First-principles data

tetragonal Ga₆Al [P4/nbm] by DFT-r2SCAN -> formation energy relative to the convex hull 148 meV/atom, energy of cohesion 2.80 eV atom⁻¹, Fermi-level density of states 0.41 per eV per atom, band value of the electronic specific heat coefficient 6.79 mJ/(mol K²), density 5.57 g/cm³
monoclinic Ca₂BiF [P2₁/c] by r²SCAN, harmonic, at constant volume -> harmonic heat capacity at 298 K by r2SCAN 93.2 J/(mol K)